Calculations on CaGe₂PdPt (I4̄m2, No. 119) with DFT (PBEsol) yield a unit-cell volume (Z = 2) of 185.0 Å³.
Calculations on Cs₃Cu₂P₂Rb (Pm, No. 6) with r2SCAN meta-GGA yield a unit-cell volume of 257.5 Å³, a number of formula units Z of 1 and a volume per atom of 32.19 Å³.
With PET-OMat-S (machine-learned potential), we obtain for Be₃MgO₄ (I4̄2m, No. 121) a unit-cell volume (16 atoms) of 130.7 Å³.
With r2SCAN+rVV10, we obtain for HfSe₂Te₂V (P6̄m2, No. 187) a unit-cell volume of 152.4 Å³ and a number of atoms in the cell of 6.
With HSE06 hybrid DFT, we obtain for HfVGa (P4/nmm) a unit-cell volume (6 atoms) of 100.7 Å³.
With r2SCAN meta-GGA, we obtain for Ag₂Na₄ORb₂S₃ (Pm, No. 6) a unit-cell volume (12 atoms) of 317.2 Å³ and a volume per atom of 26.43 Å³.
Calculations on Ga₂O₆Sr₃ (I4/mmm, No. 139) with optPBE-vdW yield a unit-cell volume of 311.0 Å³ and a number of atoms in the cell of 22.
Calculations on Mo₄SbTa₃ (R3, No. 146) with r2SCAN meta-GGA yield a unit-cell volume (hexagonal axes) of 410.4 Å³ and a number of formula units Z of 3.
Calculations on HfPt₂SSe₅ (Cm, No. 8) with PET-OMat-S+D3(BJ) (machine-learned potential) yield a unit-cell volume (18 atoms) of 384.7 Å³.
Calculations on HfN₄Ti₃ (Pmmm, No. 47) with GFN1-xTB (tight binding) yield a unit-cell volume of 74.93 Å³, a number of formula units Z of 1 and a volume per atom of 9.367 Å³.
With r2SCAN meta-GGA, we obtain for CdHgSSe (P3m1, No. 156) a unit-cell volume of 220.4 Å³ and a number of atoms in the cell of 8.
Calculations on FO₉P₂Re₂ (C2, No. 5) with r2SCAN meta-GGA yield a unit-cell volume (Z = 2) of 341.0 Å³ and a volume per atom of 12.18 Å³.